DFT results

Formula & Symmetry & Method & Remark & Result \\
\hline
thulium oxysulfide (Tm$_2$O$_2$S) & P-3m1 & PBEsol+U & doubtful: the run may have ended in a false, metastable or unconverged electronic or spin state; other calculations of this phase find no net moment & net moment per formula unit 3.96 μB \\
P-aurous bromide & - & r2SCAN+D4 & - & magnetic moment 0.00 μB per formula unit \\
Fe$_6$SnAs & P-6m2 & revPBE & another spin order may be lower & total spin moment 14.45 μB/formula unit \\
CsZnInF6 & Imma & PBE & - & net moment 0.00 μB per formula unit \\